At the r2SCAN level, HfMo2 deposited on Si(111) shows an interfacial energy σ of 0.14 J/m2.

According to r2SCAN, Nb3Os deposited on Si(001) has an interfacial energy σ of 0.33 J/m2.

According to r2SCAN, VB2 deposited on ZnO(10-10) has an interfacial energy σ of 2.13 J/m2.

According to r2SCAN, NiSi2 deposited on Si(001), with segregated Er has an interfacial energy σ of 0.19 J/m2.

At the r2SCAN level, ErSi deposited on diamond(001) shows an interfacial energy σ of 4.11 J/m2.

At the r2SCAN level, TiSi2 deposited on InGaAs2(110) shows an interfacial energy σ of 1.38 J/m2.

At the r2SCAN level, CoSi2 deposited on Cd2SeTe(001) shows an interfacial energy σ of 1.29 J/m2.

At the r2SCAN level, ScSn2 deposited on AlP(001) shows an interfacial energy σ of 0.31 J/m2.

According to r2SCAN, HfW2 deposited on 4H-SiC(0001) has an interfacial energy σ of 0.63 J/m2.

At the r2SCAN level, Au on InP(110) shows an interfacial energy σ of 0.507 J/m2.

At the r2SCAN level, Al deposited on ZnTe(001) shows an interfacial energy σ of 0.86 J/m2.

At the r2SCAN level, Sc5Si3 deposited on Si(001), with segregated Pt shows an interfacial energy σ of 0.37 J/m2.